TaAsP (P2/c) (+0.8% uniaxial strain along [010]) was studied in r2SCAN-L, where its energy relative to the unstrained structure equals 0.690 meV/atom and its stress along the uniaxial loading direction (positive for tension) equals 1.777 GPa.
Within PET-MAD-S 1.6 (machine-learned potential), rhombohedral Ge6Si3C (R3m) (biaxially strained by +1.2% in the (0001) plane) is found to have an energy relative to the unstrained structure of 3.309 meV/atom and an average in-plane stress (σxx + σyy)/2 (tensile > 0) of 2.146 GPa.
tetragonal SiGeS4 (I-4) (ε_biax = -3% in the (100) plane, all other strains zero) was studied in SevenNet-l3i5 (machine-learned potential), where its energy relative to the unstrained structure equals 8.769 meV/atom and its average in-plane stress (σxx + σyy)/2 (tensile > 0) equals -2.053 GPa.
Within Stillinger-Weber (force field), HgZn2Te3 (P3m1) (+1.2% shear strain between [1-100] and [11-20]) is found to have an energy relative to the unstrained structure of 0.281 meV/atom and a shear component of the stress tensor of 0.250 GPa.